First-principles data

We ran r2SCAN+rVV10 on the cesium potassium mercury germanide CsKHgGe (Ama2) and found that its density is 5.06 g/cm³, its energy above the lowest-energy combination of other phases is 47 meV atom⁻¹ and its cohesive energy is 1.87 eV atom⁻¹.
We ran r2SCAN+rVV10 on Te<sub>0.57</sub>As<sub>0.33</sub>S<sub>0.1</sub> glass (remark: a learned potential made the glass) and found that its density is 5.160 g/cm³, its Young's modulus is 18.741 GPa, its mean coordination number is 2.427, its mean bond distance is 2.629 Å and its E<sub>form</sub> is 0.088 eV atom⁻¹.
When Hf<sub>0.52</sub>Si<sub>0.32</sub>La<sub>0.16</sub>O<sub>1.92</sub> glass is calculated with r2SCAN+rVV10 (remark: a learned potential made the glass), the density is 6.64 g/cm³.
When ordered FeSi<sub>0.875</sub>Ge<sub>0.125</sub> (R3) is calculated with r²SCAN, the density is 6.852 g/cm³, the mean NN distance is 2.266 Å, the unit-cell edge length a is 6.251 Å, the c-axis length is 15.38 Å, the mean separation ⟨d⟩ between silicon and its 13 closest neighbors is 2.543 Å and the mean separation ⟨d⟩ between germanium and its 13 closest neighbors is 2.564 Å.
When RbIBr2 (P63/mmc) is calculated with r²SCAN, the density is 2.826 g/cm³, the mean NN distance is 2.917 Å, the unit-cell edge length a is 5.586 Å, the c-axis length is 16.18 Å and the Rb-site bond length averaged over the 6 nearest neighbours is 3.484 Å. In the lab, RbIBr2 (orthorhombic, Pnma) shows a density of 3.84 g/cm³.
We ran r²SCAN on the hafnium zinc nitride Hf<sub>3</sub>ZnN (Cmcm) and found that its density is 12.53 g/cm³, its energy above the lowest-energy combination of other phases is -48 meV atom⁻¹, its cohesive energy is 6.05 eV atom⁻¹ and its D(E<sub>F</sub>) is 0.61 per eV per atom.
When Si<sub>0.74</sub>Al<sub>0.17</sub>Ti<sub>0.09</sub>O<sub>1.92</sub> glass is calculated with a learned potential, the density is 2.306 g/cm³, the number density (ρ<sub>N</sub>) is 67.131 atoms/nm³ and the average cation coordination number is 4.056.
We ran r2SCAN+rVV10 on AsGeSbSe<sub>5</sub> (Pnn2) and found that its density is 5.07 g/cm³, its energy above the lowest-energy combination of other phases is 19 meV atom⁻¹ and its cohesive energy is 3.15 eV atom⁻¹.